formula; space group; system; functional; ω_log [meV]; clean-limit λL (r2SCAN, SOC-corrected where applicable) [nm]; ξ0 (clean limit, r2SCAN + any SOC correction) [nm]; λ⟨ω²⟩ (r2SCAN, with any SOC correction) [meV²]
CaPdIn; P-62m; spin-orbit: if heavy; DFT (r2SCAN); 10.1; 52; 685; 78